Computed values

YMg14Al (Amm2) by r2SCAN -> colour CIELAB (L*) 93, colour CIELAB (a*) 0.00, colour CIELAB (b*) 1, colour CIELAB (C*) 1
Bi3SbO7 (C2221) by r2SCAN -> electron mass (along c) 0.34 m_e, electron mass (along b) 0.68 m_e, electron mass (along a) 1.2 m_e
CsCu3S3 (Pm-3n) by r2SCAN -> shear modulus 27 GPa, Young's modulus 71 GPa
(101)-oriented orthorhombic distrontium silicide surface, Sr termination above SrSi, from the bulk band edges by HSE06 -> surface electron affinity 1.75 eV
(010)-oriented monoclinic HfO4V surface (P2/c) by r2SCAN -> surface energy 0.99 J/m2
cubic nickel diarsenide by r2SCAN -> density 7.29 g/cm³, energy above competing phases 18 meV/atom, cohesive energy 3.73 eV/atom, states at Fermi level 0.22 per eV per atom [experiment: density = 7.24 g/cm³ (pyrite, 298 K)]
KCu4Sb2 (R-3m) by r2SCAN+rVV10, with independent particles -> film's extinction coefficient k at 248 nm 1.97, film's refractive index n at 248 nm 1.67
triclinic C14H28CoN2O16P4 (P-1) by r2SCAN+rVV10 -> calculated least direct gap 1.98 eV
cubic Ba2PdCmO6 (Fm-3m) by HSE06 -> calculated gap of one spin 3.67 eV
monoclinic CsHO10P3V (C2/c) by HSE06 -> sizes of the largest moments within atomic spheres (V) 1.56 μB
VF4 (P21/c) by r2SCAN+U+rVV10 -> mean spins with what they induce (V) 1 μB
trigonal AsCl6CsHg (P312) by r2SCAN + spin-orbit coupling -> valence spin splitting 9 meV, valence spin splitting coefficient α 0.05 eV Å, conduction spin splitting 0.00 meV
triclinic C11H17Br2N3Zn (P-1) by r2SCAN+rVV10 -> energy above hull 161 meV/atom, cohesive energy 4.40 eV/atom, density 2.03 g/cm³
monoclinic Cd2O5U (C2/c), +1% (001) biaxial strain by r2SCAN (remark: doubtful: two programs disagree under PBEsol) -> lattice constant b 5.422 Å, longest distance from Cd to its first shell of neighbours 2.483 Å
amorphous Si39Hf37Al24 oxide by r2SCAN+rVV10 (remark: a learned potential made the glass) -> density 5.01 g/cm³
rhombohedral As2Ga5N2Sb (R3m) by PBEsol -> volume 18.9 Å³/atom